Formula  Symmetry  Case  Method  Remark  Result
Mg2B2O5  P-1  Mg vacancy, site 2i at 0.27 0.63 0.9, in the growth that favours it most  r2SCAN with HSE06 band edges  further charges may be stable  formation energy (EF = Eg/2) 0.98 eV
InSbSe3  Cmc21  holes  r2SCAN + spin-orbit coupling  The undoped crystal's own electrons and holes change the coefficient by 10 μV/K or more up to 10¹⁸ per cm³ at 600 K and up to 10¹⁹ at 900 K, and the second set's often at heavier doping and lower temperature too. Those values, of which some even have their sign reversed, hang on the gap, and on giving electrons and holes the same relaxation time. r2SCAN usually makes a gap too narrow. HSE06 gives these bands a gap of 0.58 eV  peak relaxation-time-normalized power factor at 300 K with S at least 100 μV K⁻¹ in absolute value 9.3 ×10¹⁰ W/(m K² s)